DFT results

r2SCAN predicts that the (10-10) surface of Li2PbF6 (P-31m) has a surface IP of 9.38 eV.

PBEsol+D3(BJ) gives a (001) thin film of AgRbS$_{3}$ (slab thickness of about 10 Å, surface indexed in the ordered cell) an IP of 4.62 eV.

r2SCAN+rVV10 gives the (101) surface of Rb2NiBr4Cl2 (I4/mmm) (11.6 Å film) a surface IP of 6.10 eV.

r2SCAN gives the (114) B$_{2}$Mg$_{3}$N$_{4}$ surface (Ccce) a surface IP of 3.39 eV.

HSE06 gives the (001) tetragonal calcium titanium trioxide surface (TiO$_{2}$-terminated, with CaO beneath, from the bulk band edges) a surface IP of 7.23 eV.

r2SCAN gives the (001) MgN$_{4}$Ta$_{2}$ surface (Cmcm) a surface IP of 5.42 eV.

HSE06 gives the (10-10) B$_{2}$K$_{3}$O$_{12}$Ta$_{3}$ surface (P-62m) (terminated by half a plane of O, with K beneath, from the bulk band edges) a surface IP of 8.04 eV.

r2SCAN predicts that the (10-11) Ag$_{3}$NO$_{3}$Se surface (R3c) (terminated by half a plane of O, with AgNO beneath, from the bulk band edges) has a surface IP of 6.20 eV.

r2SCAN+rVV10 gives the (112) Be$_{2}$PoTe surface (P-4m2) a surface IP of 5.17 eV.

optPBE-vdW gives the (10-11) surface of MgZn2N2 (P-3m1) (12.8 Å film) a surface IP of 4.01 eV.

PBEsol predicts that a two-dimensional crystal of copper dichloride (uniaxial strain of -1.2% in the sheet plane, transverse to the shortest primitive vector) has an IP of 6.43 eV.

r2SCAN+rVV10 predicts that the (001) surface of Sc2SnSb2S8 (C2/m) has a surface IP of 5.43 eV.

r2SCAN predicts that the (010) CuHfSe$_{3}$Tl surface (Cmcm) (terminated by half a plane of Tl, with 2 Se beneath, from the bulk band edges) has a surface IP of 3.92 eV.

HSE06 gives the (100) Bi$_{2}$Cs$_{2}$MnS$_{5}$ surface (Pnma) (Cs-terminated, with Cs and S beneath, from the bulk band edges) a surface IP of 2.88 eV.

HSE06 predicts that the (10-1) BiS$_{3}$Sc surface (P2$_{1}$/m) (S-terminated, with ScS beneath, from the bulk band edges) has a surface IP of 6.23 eV.

r2SCAN predicts that the (011) O$_{11}$Zr$_{6}$ surface (Pmm2) (O-terminated, with O, 2 Zr, O, O, O, O, 2 Zr, O, O, O and O beneath, from the bulk band edges) has a surface IP of 3.04 eV.